First-principles data

We ran r²SCAN with spin–orbit coupling on holes in BaLaAgSe3 (Cmcm) and found that its Seebeck coefficient at 300 K (doping 1e+18 per cm³) is 498 μV/K, its Seebeck coefficient at 300 K (doping 1e+19 per cm³) is 307 μV/K, its Seebeck coefficient at 300 K (doping 1e+20 per cm³) is 147 μV/K and its Seebeck coefficient at 300 K (doping 1e+21 per cm³) is 43 μV/K.
When positive charge carriers (holes) in rutile magnesium difluoride is calculated with HSE06 with spin–orbit coupling, the Seebeck coefficient at 300 K (doping 1e+18 per cm³) is 635 μV/K, the Seebeck coefficient at 300 K (doping 1e+19 per cm³) is 438 μV/K, the Seebeck coefficient at 300 K (doping 1e+20 per cm³) is 245 μV/K and the Seebeck coefficient at 300 K (doping 1e+21 per cm³) is 89 μV/K.
We ran r²SCAN with spin–orbit coupling on mobile electrons in ZnBa2N2 (I4/mmm, tetragonal) (remark: The undoped crystal's own electrons and holes change the coefficient by 10 μV/K or more up to 10¹⁸ per cm³ at 600 K and up to 10¹⁹ at 900 K, and the second set's often at heavier doping and lower temperature too. Those values hang on the gap, and on giving electrons and holes the same relaxation time. r2SCAN usually makes a gap too narrow. HSE06 gives these bands a gap of 1.21 eV) and found that its Seebeck coefficient at 300 K (doping 1e+18 per cm³) is -537 μV/K, its Seebeck coefficient at 300 K (doping 1e+19 per cm³) is -340 μV/K, its Seebeck coefficient at 300 K (doping 1e+20 per cm³) is -155 μV/K and its Seebeck coefficient at 300 K (doping 1e+21 per cm³) is -40 μV/K.
We ran r²SCAN with spin–orbit coupling on holes in Cu2HgSiTe3S (Cm) (remark: The undoped crystal's own electrons and holes change the coefficient by 10 μV/K or more up to 10¹⁸ per cm³ at 300 K, up to 10¹⁹ at 600 K and up to 10²⁰ at 900 K, and the second set's often at heavier doping and lower temperature too. Those values, of which some even have their sign reversed, hang on the gap, and on giving electrons and holes the same relaxation time. r2SCAN usually makes a gap too narrow. HSE06 gives these bands a gap of 0.70 eV) and found that its Seebeck coefficient at 300 K (doping 1e+18 per cm³) is 345 μV/K, its Seebeck coefficient at 300 K (doping 1e+19 per cm³) is 196 μV/K, its Seebeck coefficient at 300 K (doping 1e+20 per cm³) is 86 μV/K and its Seebeck coefficient at 300 K (doping 1e+21 per cm³) is 46 μV/K.
When positive charge carriers (holes) in AlInO2 (R-3m, rhombohedral) is calculated with r²SCAN with spin–orbit coupling (remark: The undoped crystal's own electrons and holes change the coefficient by 10 μV/K or more up to 10¹⁸ per cm³ at 300 K, up to 10¹⁹ at 600 K and up to 10¹⁹ at 900 K, and the second set's often at heavier doping and lower temperature too. Those values hang on the gap, and on giving electrons and holes the same relaxation time. r2SCAN usually makes a gap too narrow. HSE06 gives these bands a gap of 0.38 eV), the Seebeck coefficient at 300 K (doping 1e+18 per cm³) is 372 μV/K, the Seebeck coefficient at 300 K (doping 1e+19 per cm³) is 186 μV/K and the Seebeck coefficient at 300 K (doping 1e+20 per cm³) is 34 μV/K.
When positive charge carriers (holes) in In3AsSe3 (Cm, monoclinic) is calculated with r²SCAN with spin–orbit coupling (remark: The undoped crystal's own electrons and holes change the coefficient by 10 μV/K or more up to 10¹⁸ per cm³ at 600 K and up to 10¹⁹ at 900 K, and the second set's often at heavier doping and lower temperature too. Those values, of which some even have their sign reversed, hang on the gap, and on giving electrons and holes the same relaxation time. r2SCAN usually makes a gap too narrow. HSE06 gives these bands a gap of 0.91 eV), the Seebeck coefficient at 300 K (doping 1e+18 per cm³) is 600 μV/K, the Seebeck coefficient at 300 K (doping 1e+19 per cm³) is 402 μV/K, the Seebeck coefficient at 300 K (doping 1e+20 per cm³) is 205 μV/K and the Seebeck coefficient at 300 K (doping 1e+21 per cm³) is 34 μV/K.
When mobile electrons in AlHg2AgTe4 (I-42m, tetragonal) is calculated with r²SCAN with spin–orbit coupling (remark: The undoped crystal's own electrons and holes change the coefficient by 10 μV/K or more up to 10¹⁸ per cm³ at 600 K and up to 10¹⁸ at 900 K, and the second set's often at heavier doping and lower temperature too. Those values hang on the gap, and on giving electrons and holes the same relaxation time. r2SCAN usually makes a gap too narrow. HSE06 gives these bands a gap of 0.74 eV), the Seebeck coefficient at 300 K (doping 1e+18 per cm³) is -138 μV/K and the Seebeck coefficient at 300 K (doping 1e+19 per cm³) is -47 μV/K.
When mobile electrons in antiperovskite BiCa3N is calculated with HSE06 with spin–orbit coupling, the Seebeck coefficient at 300 K (doping 1e+18 per cm³) is -396 μV/K, the Seebeck coefficient at 300 K (doping 1e+19 per cm³) is -208 μV/K and the Seebeck coefficient at 300 K (doping 1e+20 per cm³) is -72 μV/K.